* tetragonal NiPd3Cu3H3 (space group I4mm): r²SCAN+rVV10 cell volume (Z = 2) 192.0 Å³
* rock-salt lanthanum monotelluride: r2SCAN unit-cell volume (8 atoms) 273.9 Å³